## BaPbPCl (Pmm2, No. 25)
rVV10 results
unit-cell volume (4 atoms): 128.5 Å³

## Ba5SrAuScHf2Ti2O18 (I-4m2)
DFT-r2SCAN results
unit cell volume: 812.4 Å³
number of formula units Z: 2

## Pd4Ag2Au (Immm, No. 71)
r2SCAN-L results
cell volume V: 228.1 Å³
number of atoms in the cell: 14
volume per atom: 16.30 Å³

## LiZr3 (Cmcm)
optB88-vdW results
cell volume: 345.4 Å³
number of formula units Z: 4